At the DFT (r2SCAN) level, ordered In0.6Ga0.4As0.8P0.2 (R3m) shows a unit cell volume (hexagonal axes, 30 atoms) of 769.4 Å³. According to DFT-PBEsol, LaY3Ag4O4 (I4mm) has a unit cell volume (24 atoms) of 443.1 Å³. According to r2SCAN+rVV10, ZrCoP (Pnma) has a unit cell volume (12 atoms) of 164.3 Å³. At the PET-OMat-S (machine-learned potential) level, GaB3Sb4 (Pmm2) shows a unit cell volume (Z = 1) of 167.0 Å³. According to r2SCAN+rVV10, Ag(BF4)2 (C2/m) has a unit cell volume of 245.3 Å³ and a number of formula units Z of 2. According to DFT-PBEsol, AlSb (F-43m) has a unit cell volume of 233.3 Å³, a number of atoms in the cell of 8 and a volume per atom of 29.16 Å³. According to DFT-PBEsol, Zn2ZrF8 (C2/m) has a unit cell volume (22 atoms) of 279.6 Å³. At the GFN1-xTB (tight binding) level, Ge5Si (I-4m2) shows a unit cell volume of 287.2 Å³, a number of atoms in the cell of 12 and a volume per atom of 23.93 Å³.